Calculated properties

When Y3ZnSi3 (Imm2) is calculated with r2SCAN meta-GGA, the field gradient Vzz (Zn) is 1.81 ×10²¹ V/m², the field gradient's asymmetry (Zn) is 0.16, the quadrupole coupling size (Zn) is 5.33 MHz and the highest NQR line (Zn) is 1.59 MHz.

When Rh2CdMgN2 (P4/mmm) is calculated with HSE06 hybrid DFT, the energy of formation is 0.1 eV per atom.